Calculated properties

Sc₄CS₂ (space group Cmmm); anisotropic Eliashberg theory in r2SCAN; anisotropic Eliashberg Tc (r2SCAN, with any spin-orbit correction) 0.0 K
MgPdIn4 (space group I4/mcm); anisotropic Eliashberg theory in r2SCAN; anisotropic Eliashberg Tc (r2SCAN, with any spin-orbit correction) 0.9 K